Simulation summary

crystal & symmetry & functional & result \\
\hline
ScRu$_6$Ga$_5$ & Immm & r2SCAN meta-GGA & average atomic basin volume of scandium from Bader analysis 9.2 Å3; average atomic basin volume of ruthenium from Bader analysis 16.8 Å3; average atomic basin volume of gallium from Bader analysis 11.4 Å3 \\
RbMnPaS$_3$ & Cmcm & r²SCAN+rVV10 & average atomic basin volume of rubidium from Bader analysis 27.3 Å3; average atomic basin volume of manganese from Bader analysis 13.3 Å3; average atomic basin volume of protactinium from Bader analysis 20.2 Å3; average atomic basin volume of sulfur from Bader analysis 30.4 Å3 \\
Sr$_3$ThTe$_7$ & Imm2 & r²SCAN+rVV10 & average atomic basin volume of strontium from Bader analysis 20.8 Å3; average atomic basin volume of thorium from Bader analysis 22.8 Å3; average atomic basin volume of tellurium from Bader analysis 43.3 Å3 \\
Nb$_5$Ga$_2$Ge & I4/mcm & r2SCAN meta-GGA & average atomic basin volume of niobium from Bader analysis 16.3 Å3; average atomic basin volume of gallium from Bader analysis 17.9 Å3; average atomic basin volume of germanium from Bader analysis 17.2 Å3 \\
Cs$_4$Ga$_2$S$_5$ & P-1 & r²SCAN+rVV10 & average atomic basin volume of cesium from Bader analysis 38.0 Å3; average atomic basin volume of gallium from Bader analysis 12.6 Å3; average atomic basin volume of sulfur from Bader analysis 35.1 Å3 \\
V$_3$OF$_{11}$ & P-1 & r²SCAN+U+rVV10 & average atomic basin volume of vanadium from Bader analysis 6.5 Å3; average atomic basin volume of oxygen from Bader analysis 13.5 Å3; average atomic basin volume of fluorine from Bader analysis 13.6 Å3 \\
Ca2Pt3Ga4Sn & P-4m2 & r2SCAN meta-GGA & average atomic basin volume of calcium from Bader analysis 14.0 Å3; average atomic basin volume of platinum from Bader analysis 27.1 Å3; average atomic basin volume of gallium from Bader analysis 16.1 Å3; average atomic basin volume of tin from Bader analysis 22.6 Å3 \\
YMg$_{14}$Ga & P-6m2 & r2SCAN meta-GGA & average atomic basin volume of yttrium from Bader analysis 23.3 Å3; average atomic basin volume of magnesium from Bader analysis 19.3 Å3; average atomic basin volume of gallium from Bader analysis 43.8 Å3 \\
Cu5Zn2 & C2/c & r2SCAN meta-GGA & average atomic basin volume of copper from Bader analysis 12.0 Å3; average atomic basin volume of zinc from Bader analysis 11.9 Å3 \\
CeLaS2F2 & P4mm, no. 99 & r2SCAN meta-GGA & average atomic basin volume of lanthanum from Bader analysis 18.6 Å3; average atomic basin volume of cerium from Bader analysis 18.2 Å3; average atomic basin volume of sulfur from Bader analysis 26.0 Å3; average atomic basin volume of fluorine from Bader analysis 12.0 Å3 \\
Ca$_4$GaSn$_3$ & Pmm2 & r2SCAN meta-GGA & average atomic basin volume of calcium from Bader analysis 16.1 Å3; average atomic basin volume of gallium from Bader analysis 38.1 Å3; average atomic basin volume of tin from Bader analysis 44.1 Å3 \\
C$_{18}$H$_{20}$Cu$_2$I$_2$N$_2$O$_4$S$_2$ & P-1 & r²SCAN+rVV10 & average atomic basin volume of nitrogen from Bader analysis 10.8 Å3; average atomic basin volume of hydrogen from Bader analysis 6.2 Å3; average atomic basin volume of copper from Bader analysis 15.2 Å3; average atomic basin volume of carbon from Bader analysis 8.5 Å3; average atomic basin volume of oxygen from Bader analysis 18.1 Å3; average atomic basin volume of sulfur from Bader analysis 21.3 Å3 \\
CuAlCr$_4$S$_8$ & F-43m & r2SCAN meta-GGA & average atomic basin volume of copper from Bader analysis 14.0 Å3; average atomic basin volume of aluminum from Bader analysis 5.5 Å3; average atomic basin volume of chromium from Bader analysis 9.6 Å3; average atomic basin volume of sulfur from Bader analysis 23.4 Å3 \\
RbCaBr$_3$ & Pnma & r²SCAN+rVV10 & average atomic basin volume of rubidium from Bader analysis 29.1 Å3; average atomic basin volume of calcium from Bader analysis 13.5 Å3; average atomic basin volume of bromine from Bader analysis 42.4 Å3 \\
K$_3$BiF$_8$ & C2/c & r2SCAN meta-GGA & average atomic basin volume of potassium from Bader analysis 19.5 Å3; average atomic basin volume of bismuth from Bader analysis 10.8 Å3; average atomic basin volume of fluorine from Bader analysis 15.4 Å3 \\
Sc4Os7Ge6 & Im-3m & r2SCAN meta-GGA & average atomic basin volume of scandium from Bader analysis 10.0 Å3; average atomic basin volume of osmium from Bader analysis 19.3 Å3; average atomic basin volume of germanium from Bader analysis 15.6 Å3 \\